Calculated properties

Compound; Symmetry; System; Method; Result; measured
CsAlSiO4; F-43m; temperature: 300; PET-MAD, anharmonic (SCPH), on a structure that the potential relaxed and DFT didn't; "lowest static frequency in the superlattice at 300 K by SCPH in a learned potential 60 cm⁻¹; static frequency of the softest mode that doubles the cell at 300 K by SCPH in a learned potential 60 cm⁻¹; anharmonicity σ at 300 K by SCPH in a learned potential 0.19; vibrational free energy at 300 K by SCPH in a learned potential 51.6 meV per atom; temperature from which it is stable by SCPH in a learned potential 0.0 K"; -
sodium lithium dysprosium chloride (Na2LiDyCl6); R3; -; r²SCAN+rVV10; "density 2.90 g/cm³; energy above competing phases 16 meV/atom"; -
ordered PbSe0.25S0.75; Pm-3m; -; PBE; calculated band gap 0.23 eV; -
LaPdP; P63/mmc; -; r2SCAN; "density 7.24 g/cm³; energy above competing phases -84 meV/atom; cohesive energy 5.25 eV/atom; states at Fermi level 0.16 per eV per atom"; -
tetragonal SiS2; I-42d; As substituting for S, 6.25% As; LDA; calculated widest gap near the Fermi level 1.803 eV; -
C3N3Cl3 (cyanuric chloride); C2/c; -; r²SCAN+D4; calculated band gap 4.08 eV; -
NiAs-type palladium antimonide; -; -; PBE; "density 8.96 g/cm³; energy above competing phases -33 meV/atom; cohesive energy 3.63 eV/atom; states at Fermi level 0.45 per eV per atom"; density = 9.37 g/cm³ (sudburyite)
EuNbF6; R-3m; -; r2SCAN; calculated band gap 0.09 eV; -
Ba3Pb5S8; R-3m; -; r²SCAN+rVV10; electron effective mass 0.33 m_e; -
barium iron fluoride (BaFeF5); P2_1; -; r2SCAN; magnetic moment 0.00 μB/atom; -
ZrSi4GeN8; I-4; under biaxial strain of +1.6% in the (001) plane; HSE06@PBE; calculated band gap 3.56 eV; -
cesium chloride (CsCl3); R-3m; -; r2SCAN; magnetic moment 0.00 μB/atom; -